{"compound": "β-cadmium diphosphide", "system": "self-trapped hole (STH)", "method": "r2SCAN", "remark": "no self-trapped carrier was found", "trapping energy E_trap [eV]": 0.00}
{"compound": "Sr2GaAlSe5", "space_group": "Cmc21", "system": "self-trapped hole", "method": "r²SCAN+rVV10", "trapping energy E_trap [eV]": 0.14, "level position above the VBM [eV]": 0.88, "lattice deformation energy [eV]": 0.74}
{"compound": "orthorhombic gallium aluminum nitride (GaAl3N4)", "space_group": "Pmn2_1", "system": "excess electron self-trapped as a small polaron", "method": "r2SCAN", "remark": "no self-trapped carrier was found", "trapping energy E_trap [eV]": 0.00}
{"compound": "monoclinic antimony telluride", "space_group": "C2/m", "system": "excess electron self-trapped as a small polaron", "method": "r²SCAN+rVV10", "remark": "no self-trapped carrier was found", "trapping energy E_trap [eV]": 0.00}
{"compound": "K2NiF4-type calcium orthogermanate", "space_group": "I4/mmm", "system": "self-trapped hole (STH)", "method": "r2SCAN", "trapping energy E_trap [eV]": 0.52, "level position above the VBM [eV]": 1.98, "lattice deformation energy [eV]": 1.46, "hopping energy barrier E_hop [eV]": 0.06}
{"compound": "rhombohedral AlCuP2Se6", "space_group": "R3", "system": "self-trapped hole (STH)", "method": "r²SCAN+rVV10", "trapping energy E_trap [eV]": 0.57, "level position above the VBM [eV]": 0.79, "lattice deformation energy [eV]": 0.22}